* Mo₂P₄O₁₅ (space group P2₁/c): r2SCAN+U largest spin moment within a sphere 0.43 μB, best other order less best altermagnet -1.9 meV per magnetic atom
* CoY₂Ca (space group P4/mmm): DFT-r2SCAN largest spin moment within a sphere 1.52 μB
* VZrO₂Cl₂ (space group Pmm2): r2SCAN+U+rVV10 largest spin moment within a sphere 2.17 μB
* ZnFe₃ (space group Cmmm): DFT-r2SCAN largest spin moment within a sphere 2.82 μB
* TaFeGe (space group P4/nmm): DFT-r2SCAN largest spin moment within a sphere 2.73 μB
* AgMg₄Sc (space group P4/mmm): DFT-r2SCAN largest spin moment within a sphere 0.39 μB
* Cr₂CaAs₂ (space group I4/mmm): DFT-r2SCAN largest spin moment within a sphere 3.08 μB
* In₂ScFeO₆ (space group R3): r2SCAN+U largest spin moment within a sphere 4.00 μB
* Ga₂Mn₃VC₂ (space group P3m1): DFT-r2SCAN largest spin moment within a sphere 2.56 μB
* Ca2TaMoO6 (space group C2/m): r2SCAN+U largest spin moment within a sphere 1.68 μB
* IrRhMn₂ (space group I4/mmm): DFT-r2SCAN largest spin moment within a sphere 3.53 μB
* MoZnKF₆ (space group Imma): r2SCAN+U largest spin moment within a sphere 1.74 μB, mean spin splitting in the top 1 eV of filled states 0.016 eV, mean spin splitting in the bottom 1 eV of empty states 0.023 eV, best other order less best altermagnet 0.0 meV per magnetic atom
* Ni₉V₂Si (space group P4/mmm): DFT-r2SCAN largest spin moment within a sphere 0.77 μB
* Ga₃Co₂Y (space group Cmcm): DFT-r2SCAN largest spin moment within a sphere 0.88 μB
* Ti2Ni (space group I4/mcm): DFT-r2SCAN largest spin moment within a sphere 0.62 μB, mean spin splitting in the top 1 eV of filled states 0.066 eV, mean spin splitting in the bottom 1 eV of empty states 0.078 eV, largest spin polarisation of a current 20 %
* Ir₁₂Ru₃Ni (space group P4/mmm): DFT-r2SCAN largest spin moment within a sphere 0.60 μB
* Al₃Mn₄V₂C₃ (space group C2/c): DFT-r2SCAN largest spin moment within a sphere 2.45 μB, mean spin splitting in the top 1 eV of filled states 0.049 eV, mean spin splitting in the bottom 1 eV of empty states 0.050 eV, best other order less best altermagnet 2.9 meV per magnetic atom
* IrRuMnTi (space group F4̄3m): DFT-r2SCAN largest spin moment within a sphere 3.78 μB
* Np₂CoCsS₄ (space group Cmcm): DFT-r2SCAN largest spin moment within a sphere 3.61 μB
* RhSrBa₂O₆ (space group C2/m): DFT-r2SCAN largest spin moment within a sphere 1.28 μB, best other order less best altermagnet -0.7 meV per magnetic atom
* Ga₆Rh₅Fe (space group Immm): DFT-r2SCAN largest spin moment within a sphere 1.73 μB
* Y3Cr2N6 (space group C2/m): DFT-r2SCAN largest spin moment within a sphere 1.04 μB
* GaAuV (space group P4/nmm): DFT-r2SCAN largest spin moment within a sphere 1.36 μB
* NiUSb₂ (space group P4/nmm): DFT-r2SCAN largest spin moment within a sphere 2.40 μB
* NiAuS2 (space group R-3m): DFT-r2SCAN largest spin moment within a sphere 0.81 μB
* CrAsTe₄ (space group P2/m): r2SCAN+rVV10 largest spin moment within a sphere 2.98 μB
* Ba3Ag2PuO9 (space group P-3m1): DFT-r2SCAN largest spin moment within a sphere 1.25 μB